Calculations on SrCaSn2Te4 (P2/m) (at 300 K) with r²SCAN+rVV10 yield a median mean free path Λ of thermal energy carriers of 16 nm, a median velocity of the phonons responsible for heat conduction of 1.6 km s⁻¹ and a median relaxation time of heat-carrying phonons of 7.2 ps.
Calculations on Pd3Pt3Zn2 (Pmmm) with r2SCAN yield a ΔEf of -0.34 eV per atom.
Calculations on BaSr (P63/mmc) with r2SCAN yield an occupation n_5p per Ba atom of 6.0.
With BLYP, we obtain for manganese phosphorus triselenide (MnPSe3) (R-3) (remark: it relaxed far from the starting structure) a ΔEf of -0.27 eV per atom.
Calculations on CaCu4Au(10-10) (P-6m2) with r2SCAN yield a γ_surf of 1.19 J/m^2.
With r2SCAN, we obtain for CaCu3O4 (Pm-3n) (remark: may be too low, without LO-TO splitting) a maximum phonon frequency of 554 cm-1.
Calculations on SrCa2SbO6 (P1) with r2SCAN yield a Pugh's ductility index (B/G) of 2.24, a speed of sound (longitudinal) of 6.11 km s⁻¹, a S-wave velocity VS of 3.23 km s⁻¹, a mean sound speed of 3.61 km s⁻¹, a Debye temperature TD of 439 K and a glass limit of κ_lat of 1.2 W/mK.
Calculations on ordered inverse spinel Mg2MnO4 with r²SCAN+U and HSE06 yield a static dielectric constant of 9.3.
Calculations on CdGa4Bi4Se (R3m) with PBEsol yield a lowest optical-branch frequency at the BZ center (negative for an imaginary mode) of 21.31 cm-1.
Calculations on neutral interstitial O in Hf5ZrN5 (C2/m) (44-atom cell) with AM05 yield a density of electronic states g(E) within roughly 0.4 eV on either side of the Fermi level of 0.340 states/eV per atom.
With r²SCAN+U, we obtain for MgMnF4 (P21/c) a magnetic moment per atom of 0.00 μ_B/atom.
Calculations on K3CuNi2F9 (C2/m) with r²SCAN+U yield a ΔE to next VB (same spin) of 0.46 eV.
Calculations on Tl4Ta2S11(010) (P-1) (top layer S, then Tl (out of TlS), S, S, S (out of TlS), Ta and S, from the bulk band edges) with HSE06 yield a surface ionisation energy of 5.34 eV.
With r2SCAN, we obtain for amorphous boron aluminum sodium oxide (Al/(B+Al+Na) = 0.23, Na/(B+Al+Na) = 0.21) (remark: a learned potential made the glass) a static relative permittivity of 5.224.
Calculations on La8As3NSe4 (R-3m) with r²SCAN+rVV10 yield an ε1 at 633 nm of 5.0 and an imaginary part of the dielectric function at 633 nm of 1.2.
Calculations on Mn2NiMoO6 (R3) (at 8 GPa) with AM05 yield a calculated Eg of 0.00 eV.